r²SCAN predicts that tetragonal In$_{5}$Ba$_{2}$Ge$_{3}$ [P$\bar{4}$m2] has an energy above hull of 67 meV/atom, a cohesive energy of 3.17 eV/atom, a states at Fermi level of 0.32 per eV per atom, an unenhanced Sommerfeld coefficient of 7.6 mJ/(mol K²) and a density of 6.36 g/cm³.

r2SCAN+rVV10 gives orthorhombic AlNaK$_{2}$P$_{2}$ [Ibam] a vibrational entropy (50 K) of 17.4 J/(mol K), a vibrational entropy (100 K) of 60.0 J/(mol K), a vibrational entropy (200 K) of 134.4 J/(mol K), a vibrational entropy (298 K) of 187.2 J/(mol K), a vibrational entropy (600 K) of 286.8 J/(mol K) and a vibrational entropy (1000 K) of 362.4 J/(mol K).

r2SCAN+rVV10 predicts that glassy hafnium aluminum oxynitride (Al/(Hf+Al) = 0.29, N/(N+O) = 0.3) (remark: a learned potential made the glass) has a vibrational entropy at 300 K of 2.24 k_B per atom and a zero-point energy of 73.8 meV/atom.

r²SCAN predicts that BeO [P63/m] has a vibrational entropy (50 K) of 0.2 J/(mol K), a vibrational entropy (100 K) of 1.4 J/(mol K), a vibrational entropy (200 K) of 7.4 J/(mol K), a vibrational entropy (298 K) of 15.8 J/(mol K), a vibrational entropy (600 K) of 39.8 J/(mol K) and a vibrational entropy (1000 K) of 62.2 J/(mol K). Experiment gives BeO (hexagonal, P63mc) a standard entropy of 14 J/(mol K).

PBEsol+DMFT gives RuRhFe2P4 [Pm] an electronic heat capacity coefficient γ of 13.568 mJ/(mol K²).

r2SCAN+rVV10 gives triclinic Bi$_{3}$Ca [P$\bar{1}$] an energy above hull of 66 meV/atom, a cohesive energy of 2.88 eV/atom, a states at Fermi level of 0.29 per eV per atom, an unenhanced Sommerfeld coefficient of 2.76 mJ/(mol K²), a density of 8.56 g/cm³ and a formation energy with spin-orbit coupling of -0.408 eV/atom.

PBEsol+DMFT predicts that PtCo2Ni2Al5 [Cm] has an electronic heat capacity coefficient γ of 23.44 mJ/(mol K²).

r²SCAN predicts that monoclinic Ga$_{2}$Au$_{3}$Pd$_{4}$ [C2/m] has an energy above hull of 79 meV/atom, a cohesive energy of 3.94 eV/atom, a states at Fermi level of 0.28 per eV per atom, an unenhanced Sommerfeld coefficient of 5.94 mJ/(mol K²), a density of 13.47 g/cm³ and a formation energy with spin-orbit coupling of -0.353 eV/atom.